{"formula": "KScHBP2O9", "sg": "P-1", "xc": "r²SCAN", "root-mean-square displacement of K along one axis at 0 K [Å]": 0.063, "root-mean-square displacement of Sc along one axis at 0 K [Å]": 0.042, "root-mean-square displacement of H along one axis at 0 K [Å]": 0.155, "root-mean-square displacement of B along one axis at 0 K [Å]": 0.053, "root-mean-square displacement of P along one axis at 0 K [Å]": 0.040, "root-mean-square displacement of O along one axis at 0 K [Å]": 0.059}
{"formula": "FeNi3", "sg": "P6_3/mmc", "xc": "r²SCAN", "root-mean-square displacement of Fe along one axis at 0 K [Å]": 0.040, "root-mean-square displacement of Ni along one axis at 0 K [Å]": 0.039}
{"formula": "V2Se9", "sg": "C2/c", "xc": "r2SCAN+rVV10", "root-mean-square displacement of V along one axis at 0 K [Å]": 0.042, "root-mean-square displacement of Se along one axis at 0 K [Å]": 0.047}
{"formula": "NiCr5S8", "sg": "P2/m", "xc": "r²SCAN", "root-mean-square displacement of Ni along one axis at 0 K [Å]": 0.048, "root-mean-square displacement of Cr along one axis at 0 K [Å]": 0.042, "root-mean-square displacement of S along one axis at 0 K [Å]": 0.048}
{"formula": "ZrCrSi", "sg": "Pnma", "xc": "r²SCAN", "root-mean-square displacement of Zr along one axis at 0 K [Å]": 0.034, "root-mean-square displacement of Cr along one axis at 0 K [Å]": 0.043, "root-mean-square displacement of Si along one axis at 0 K [Å]": 0.047}
{"formula": "ScTiN2", "sg": "R-3m", "xc": "r²SCAN", "root-mean-square displacement of Sc along one axis at 0 K [Å]": 0.037, "root-mean-square displacement of Ti along one axis at 0 K [Å]": 0.039, "root-mean-square displacement of N along one axis at 0 K [Å]": 0.050}
{"formula": "petedunnite (CaZnSi2O6)", "sg": "C2/c", "xc": "r²SCAN", "root-mean-square displacement of Ca along one axis at 0 K [Å]": 0.049, "root-mean-square displacement of Zn along one axis at 0 K [Å]": 0.041, "root-mean-square displacement of Si along one axis at 0 K [Å]": 0.040, "root-mean-square displacement of O along one axis at 0 K [Å]": 0.055}
{"formula": "double perovskite Ba2ErRuO6", "xc": "r²SCAN", "root-mean-square displacement of Ba along one axis at 0 K [Å]": 0.037, "root-mean-square displacement of Er along one axis at 0 K [Å]": 0.028, "root-mean-square displacement of Ru along one axis at 0 K [Å]": 0.028, "root-mean-square displacement of O along one axis at 0 K [Å]": 0.060}